Simulation summary

| compound | symmetry | theory | result |
|---|---|---|---|
| Ba1 Ce1 N2 | No. 194 | DFT-r2SCAN | Ba-projected ⟨ωph⟩ 100 cm⁻¹; Ce-projected ⟨ωph⟩ 141 cm⁻¹; N-projected ⟨ωph⟩ 288 cm⁻¹ |
| Ag2 H12 N4 O4 S1 | No. 114 | r²SCAN+rVV10 | Ag-projected ⟨ωph⟩ 91 cm⁻¹; O-projected ⟨ωph⟩ 480 cm⁻¹; N-projected ⟨ωph⟩ 579 cm⁻¹; H-projected ⟨ωph⟩ 1747 cm⁻¹; S-projected ⟨ωph⟩ 665 cm⁻¹ |
| Tm2Ti2O7 | Fd-3m | DFT-r2SCAN | Tm-projected ⟨ωph⟩ 104 cm⁻¹; Ti-projected ⟨ωph⟩ 281 cm⁻¹; O-projected ⟨ωph⟩ 427 cm⁻¹ |
| NaClO2·3H2O | No. 2 | r²SCAN+rVV10 | Na-projected ⟨ωph⟩ 199 cm⁻¹; H-projected ⟨ωph⟩ 1698 cm⁻¹; Cl-projected ⟨ωph⟩ 269 cm⁻¹; O-projected ⟨ωph⟩ 363 cm⁻¹ |